DFT results

According to r²SCAN, C15 Co₂Zr has a Zr 4d PDOS at EF (states/eV/Zr atom) of 0.70 and a Co 3d PDOS at EF (states/eV/Co atom) of 0.42.

At the r²SCAN level, In₂Mg₇Pd₂ (space group #71) shows a Pd 4d PDOS at EF (states/eV/Pd atom) of 0.092, an In 5s PDOS at EF (states/eV/In atom) of 0.057 and an In 5p PDOS at EF (states/eV/In atom) of 0.48.

At the r²SCAN level, PPdSm (space group #194) shows a Sm 5d PDOS at EF (states/eV/Sm atom) of 0.59, a Pd 4d PDOS at EF (states/eV/Pd atom) of 0.086 and a P 3p PDOS at EF (states/eV/P atom) of 0.11.

At the r²SCAN level, Ag6Te2Se (space group C2/m) shows an Ag 4d PDOS at EF (states/eV/Ag atom) of 0.003, a Te 5s PDOS at EF (states/eV/Te atom) of 0.00, a Te 5p PDOS at EF (states/eV/Te atom) of 0.017 and a Se 4p PDOS at EF (states/eV/Se atom) of 0.020.

At the r²SCAN level, FePRu (space group #129) shows a Fe 3d PDOS at EF (states/eV/Fe atom) of 0.39, a Ru 4d PDOS at EF (states/eV/Ru atom) of 0.37 and a P 3p PDOS at EF (states/eV/P atom) of 0.078.

At the r²SCAN+U level, NiO₆PaZn₂ (space group #15) shows a Zn 3d PDOS at EF (states/eV/Zn atom) of 0.016, a Ni 3d PDOS at EF (states/eV/Ni atom) of 0.088, a Pa 6d PDOS at EF (states/eV/Pa atom) of 0.003, a Pa 5f PDOS at EF (states/eV/Pa atom) of 0.022 and an O 2p PDOS at EF (states/eV/O atom) of 0.073.

According to r²SCAN+rVV10, Bi₂La₆Se₃Te (space group #12) has a Se 4p PDOS at EF (states/eV/Se atom) of 0.044.

According to r²SCAN+rVV10, PtTe (space group P42/mmc) has a Pt 5d PDOS at EF (states/eV/Pt atom) of 0.055, a Te 5s PDOS at EF (states/eV/Te atom) of 0.012 and a Te 5p PDOS at EF (states/eV/Te atom) of 0.11.

At the r²SCAN level, AgTi4S8 (space group R-3m) shows an Ag 4d PDOS at EF (states/eV/Ag atom) of 0.050, a Ti 3d PDOS at EF (states/eV/Ti atom) of 1.22 and a S 3p PDOS at EF (states/eV/S atom) of 0.11.

At the r²SCAN level, Ga₉La₂Pd₃ (space group #15) shows a La 5d PDOS at EF (states/eV/La atom) of 0.48, a La 4f PDOS at EF (states/eV/La atom) of 0.14, a Pd 4d PDOS at EF (states/eV/Pd atom) of 0.27, a Ga 4s PDOS at EF (states/eV/Ga atom) of 0.12 and a Ga 4p PDOS at EF (states/eV/Ga atom) of 0.20.

At the r²SCAN level, Cu₂NiTe₄ (space group #74) shows a Cu 3d PDOS at EF (states/eV/Cu atom) of 0.27, a Ni 3d PDOS at EF (states/eV/Ni atom) of 0.65, a Te 5s PDOS at EF (states/eV/Te atom) of 0.026 and a Te 5p PDOS at EF (states/eV/Te atom) of 0.74.

According to r²SCAN, AlRu₅Sc₂Si₂ (space group #127) has a Sc 3d PDOS at EF (states/eV/Sc atom) of 0.33, a Ru 4d PDOS at EF (states/eV/Ru atom) of 0.87, an Al 3p PDOS at EF (states/eV/Al atom) of 0.18 and a Si 3p PDOS at EF (states/eV/Si atom) of 0.11.

At the r²SCAN level, BaCu₂Ga (space group #166) shows a Ba 5d PDOS at EF (states/eV/Ba atom) of 0.60, a Cu 3d PDOS at EF (states/eV/Cu atom) of 0.12, a Ga 4s PDOS at EF (states/eV/Ga atom) of 0.038 and a Ga 4p PDOS at EF (states/eV/Ga atom) of 0.64.

According to r²SCAN, Au₂HfZn (space group #225) has a Hf 5d PDOS at EF (states/eV/Hf atom) of 0.89, an Au 5d PDOS at EF (states/eV/Au atom) of 0.097 and a Zn 3d PDOS at EF (states/eV/Zn atom) of 0.007.

At the r²SCAN level, CaCu₅Ga₂ (space group #71) shows a Ca 3d PDOS at EF (states/eV/Ca atom) of 0.44, a Cu 3d PDOS at EF (states/eV/Cu atom) of 0.11, a Ga 4s PDOS at EF (states/eV/Ga atom) of 0.067 and a Ga 4p PDOS at EF (states/eV/Ga atom) of 0.62.

According to r²SCAN, Ca₂Fe₂NSi₂ (space group #12) has a Ca 3d PDOS at EF (states/eV/Ca atom) of 0.19, a Fe 3d PDOS at EF (states/eV/Fe atom) of 0.65, a Si 3p PDOS at EF (states/eV/Si atom) of 0.26 and a N 2p PDOS at EF (states/eV/N atom) of 0.11.